| Formula | Space group | Theory | Remark | Result |
|---|---|---|---|---|
| Cu$_{6}$Zn$_{3}$Ga$_{2}$ | #12 | r²SCAN | - | nearest neighbours (Cu–Ga) 2.42 Å; nearest neighbours (Cu–Zn) 2.50 Å; nearest neighbours (Zn–Ga) 2.59 Å |
| a-SiO$_{2}$/predominantly crystalline HfO$_{2}$ with an oxide dipole layer of Ta | - | r2SCAN with HSE06's opening | a learned potential made the glass | theoretical slab gap 4.666 eV |
| CoPd$_{4}$Cu | #123 | r²SCAN | - | magnetisation 0.41 T; spin polarisation at Fermi level -54 % |
| Na$_{2}$Ca$_{3}$Cl$_{8}$ | #12 | r2SCAN+rVV10 | - | bulk over shear modulus 3.03; longitudinal sound speed 3.43 km/s; transverse sound speed 1.64 km/s; mean sound speed 1.85 km/s; Debye temperature 183 K; minimum lattice thermal conductivity 0.41 W/(m K) |
| V2Br5Cl | P1 | r2SCAN+U+rVV10 | - | largest spin moment within a sphere 1.77 μB |
| C$_{15}$H$_{11}$BrO | #2 | r2SCAN + spin-orbit coupling | - | valence spin splitting 0.00 meV; valence spin splitting coefficient α 0.00 eV Å; conduction spin splitting 0.00 meV; conduction spin splitting coefficient α 0.00 eV Å |
| MgCu2In | Fm-3m | HSE06 | - | theoretical band gap 0.00 eV |
| ZnSnF6 | R-3 | r²SCAN | - | energy above hull 0.0 meV/atom; cohesive energy 3.94 eV/atom; density 4.66 g/cm³; formation energy with spin-orbit coupling -2.685 eV/atom |
| ScAuGa | #189 | r2SCAN+SOC | doubtful: it includes the strain energy of another functional's geometry | formation energy -0.84 eV/atom |
| hexagonal WC(10$\bar{1}$1) on an orthorhombic Pd$_{3}$S(111) substrate | - | r2SCAN+rVV10 | - | work of separation 4.11 J/m²; shortest distance across 2.05 Å; contact potential -0.552 eV |
| Pt$_{2}$Sn$_{5}$ | #166 | r²SCAN | - | mean Bader charge (Pt) -1.23 e; mean Bader charge (Sn) 0.49 e |
| double perovskite La$_{2}$ZnRhO$_{6}$ | - | r²SCAN | - | formation energy -2.50 eV/atom |